Q: What does r²SCAN give for SrPd2In [P6_3/mmc, hexagonal] (remark: metallic, and in good metals electrons carry most of the heat)?
A: The Pugh's ratio B/G is 1.95, the longitudinal sound velocity is 3.39 km/s, the transverse elastic wave velocity v_t is 1.87 km/s, the v_m is 2.09 km/s, the θ_D is 216 K and the κ_L,min is 0.48 W m-1 K-1.

Task: estimate the r²SCAN result for Zr2Rh4Pd2B [I4/mmm, tetragonal] (remark: metallic, and in good metals electrons carry most of the heat).
Answer: Pugh's ratio B/G 2.53, longitudinal sound velocity 5.69 km/s, transverse elastic wave velocity v_t 2.89 km/s, v_m 3.24 km/s, θ_D 395 K and κ_L,min 1.1 W m-1 K-1

Q: What does r²SCAN give for Rb2Pd3US6 [Fmmm, orthorhombic]?
A: The Pugh's ratio B/G is 2.64, the longitudinal sound velocity is 2.98 km/s, the transverse elastic wave velocity v_t is 1.50 km/s, the v_m is 1.68 km/s, the θ_D is 170 K and the κ_L,min is 0.38 W m-1 K-1.

Task: estimate the r²SCAN result for MnIrGe [P-62m, hexagonal] (remark: metallic, and in good metals electrons carry most of the heat).
Answer: Pugh's ratio B/G 2.45, longitudinal sound velocity 4.82 km/s, transverse elastic wave velocity v_t 2.48 km/s, v_m 2.78 km/s, θ_D 335 K and κ_L,min 0.89 W m-1 K-1

Task: estimate the r²SCAN result for Y12Ni6Ge [Im-3, cubic] (remark: metallic, and in good metals electrons carry most of the heat).
Answer: Pugh's ratio B/G 2.41, longitudinal sound velocity 4.13 km/s, transverse elastic wave velocity v_t 2.13 km/s, v_m 2.39 km/s, θ_D 247 K and κ_L,min 0.57 W m-1 K-1

Q: What does r²SCAN+rVV10 give for ScInSe2 [R3m]?
A: The Pugh's ratio B/G is 1.81, the longitudinal sound velocity is 3.93 km/s, the transverse elastic wave velocity v_t is 2.22 km/s, the v_m is 2.47 km/s, the θ_D is 251 K and the κ_L,min is 0.54 W m-1 K-1.

Task: estimate the r²SCAN+rVV10 result for Cs3Rb5H8 [R-3m, rhombohedral].
Answer: Pugh's ratio B/G 1.47, longitudinal sound velocity 2.71 km/s, transverse elastic wave velocity v_t 1.62 km/s, v_m 1.79 km/s, θ_D 175 K and κ_L,min 0.36 W m-1 K-1

Q: What does r²SCAN give for CaPd7Ge2 [I4/mmm, tetragonal] (remark: metallic, and in good metals electrons carry most of the heat)?
A: The Pugh's ratio B/G is 3.32, the longitudinal sound velocity is 4.48 km/s, the transverse elastic wave velocity v_t is 2.08 km/s, the v_m is 2.34 km/s, the θ_D is 273 K and the κ_L,min is 0.74 W m-1 K-1.